{"compound": "C10H7Cl2NO3S", "space_group": "P-1", "method": "HSE06+D3", "calculated minimum direct band gap [eV]": 3.904}
{"compound": "ordered In0.5Al0.5N", "space_group": "R-3m, rhombohedral", "method": "r2SCAN0", "calculated minimum direct band gap [eV]": 4.690, "expt.": "In0.5Al0.5N (alloy, wurtzite, P63mc): optical gap 2.56 eV (film, sputtered on sapphire, degenerate n-type 10^20-10^21 cm-3, Burstein-Moss shifted)"}
{"compound": "Cu2AlBSe4", "space_group": "I-4", "system": "+1.5% uniaxial strain along [001]", "method": "evGW0@PBEsol", "calculated minimum direct band gap [eV]": 2.422}
{"compound": "ZnAs2F12", "space_group": "P-1, triclinic", "method": "rSCAN", "calculated minimum direct band gap [eV]": 5.305}
{"compound": "Cu2SiO3", "space_group": "Cmc21, orthorhombic", "system": "(100) biaxial strain, ε_∥ = +1.6%, ε_⊥ = 0", "method": "r2SCAN+D3(BJ)", "calculated minimum direct band gap [eV]": 1.456}
{"compound": "SnGe3Se3Te", "space_group": "Pm", "system": "-0.8% biaxial strain in the (001) plane", "method": "LDA", "calculated minimum direct band gap [eV]": 0.572}
{"compound": "AsS3F", "space_group": "Pc, monoclinic", "method": "HSE06+D3", "calculated minimum direct band gap [eV]": 2.657, "reciprocal of the direction-averaged inverse hole effective mass [m0]": 0.817}
{"compound": "KAg2PO3S", "space_group": "Cm, monoclinic", "method": "M05-2X", "calculated minimum direct band gap [eV]": 5.890}
{"compound": "CaZrGeO5", "space_group": "C2/c, monoclinic", "system": "-1.6% (001) biaxial strain", "method": "r2SCAN", "calculated minimum direct band gap [eV]": 4.645}
{"compound": "RbKS", "space_group": "Pnma, orthorhombic", "system": "(110) surface plane, thickness t = 10.6 Å", "method": "N12-SX", "calculated minimum direct band gap [eV]": 2.358}
{"compound": "SbGaF6", "space_group": "R-3, rhombohedral", "system": "using the SbAlF6 cell parameters", "method": "optB88-vdW", "calculated minimum direct band gap [eV]": 4.189}
{"compound": "ZrRuFeSn", "space_group": "F-43m", "system": "+2.4% uniaxial strain along [110], other dimensions held", "method": "r2SCAN+rVV10", "remark": "doubtful: the gap is so narrow that the bands may be crossed or inverted", "calculated minimum direct band gap [eV]": 0.188}
{"compound": "Ga3B3As4P2", "space_group": "P3m1, trigonal", "method": "M06-SX", "calculated minimum direct band gap [eV]": 0.933}
{"compound": "NaSrTeI", "space_group": "R3m, rhombohedral", "method": "HSE06", "calculated minimum direct band gap [eV]": 3.377}
{"compound": "MgScNS", "space_group": "P4/mmm, tetragonal", "method": "r2SCAN", "calculated minimum direct band gap [eV]": 1.145}
{"compound": "Ga4Al3PAs6", "space_group": "R3m, rhombohedral", "system": "+1.5% axial strain in the [0001] direction", "method": "rSCAN", "calculated minimum direct band gap [eV]": 1.248}
{"compound": "Ag2CdGeTe3Se", "space_group": "Cm, monoclinic", "method": "GW (G0W0@HSE06)", "calculated minimum direct band gap [eV]": 0.661}
{"compound": "Ba2SnO2Te2", "space_group": "P21/m, monoclinic", "method": "HSEsol", "calculated minimum direct band gap [eV]": 2.071, "median energy of optical excitations [eV]": 5.990}
{"compound": "scheelite-type HfSiO4", "space_group": "I41/a", "method": "WC", "calculated minimum direct band gap [eV]": 4.970}
{"compound": "C16H10CdN4O2", "space_group": "P-1", "method": "HSE12s", "calculated minimum direct band gap [eV]": 3.280, "reciprocal of the direction-averaged inverse hole effective mass [m0]": 2.410}
{"compound": "Ba3SrTa2O9", "space_group": "P63/m, hexagonal", "system": "+2.4% (0001) biaxial strain", "method": "HSE06", "calculated minimum direct band gap [eV]": 5.587, "strain-induced change in total energy [meV atom⁻¹]": 9.733, "mean in-plane normal stress in the tension-positive convention [GPa]": 3.881}
{"compound": "W2S2SeTe", "space_group": "Cm, monoclinic", "method": "GLLB-SC", "calculated minimum direct band gap [eV]": 1.709}
{"compound": "carbon diselenide (CSe2)", "space_group": "Pnma, orthorhombic", "method": "PBEsol+D3(BJ)", "calculated minimum direct band gap [eV]": 2.541}
{"compound": "SrCaAgSb", "space_group": "F-43m, cubic", "method": "HSE06", "calculated minimum direct band gap [eV]": 0.216}
{"compound": "PbBrI", "space_group": "R-3m", "system": "+2% biaxial strain in the (0001) plane", "method": "HSE12s", "calculated minimum direct band gap [eV]": 2.992}
{"compound": "layered lithium niobite", "method": "r2SCAN+D3(BJ)-ATM", "calculated minimum direct band gap [eV]": 1.852}
{"compound": "ScIn2AlO6", "space_group": "C2/m, monoclinic", "method": "WC", "calculated minimum direct band gap [eV]": 1.631}
{"compound": "InAl2NAs2", "system": "(11-20) slab, roughly 8 angstroms thick, using the ordered phase's crystallographic axes, outermost arsenic atoms replaced by phosphorus", "method": "HSE06", "calculated minimum direct band gap [eV]": 1.651}
{"compound": "K2PbCd2Te4", "space_group": "C2/m, monoclinic", "system": "+1% axial strain in the [100] direction", "method": "HSE06", "calculated minimum direct band gap [eV]": 1.935, "strain-induced change in total energy [meV atom⁻¹]": 0.333, "tension-positive uniaxial stress [GPa]": 0.358}
{"compound": "Al4CN2S", "space_group": "I-42m", "method": "HSE06", "calculated minimum direct band gap [eV]": 1.924, "modulus of rigidity (Hill average) [GPa]": 98.27, "Hill Young's modulus E_H [GPa]": 244.9, "C11 [GPa]": 249.2, "C12 [GPa]": 116.9, "C13 [GPa]": 122.9}
{"compound": "CsLiGeF6", "space_group": "P312, trigonal", "method": "r2SCAN", "calculated minimum direct band gap [eV]": 7.163}
{"compound": "SrMg2TeO6", "space_group": "R-3, rhombohedral", "method": "GW (G0W0@HSE06)", "calculated minimum direct band gap [eV]": 6.657}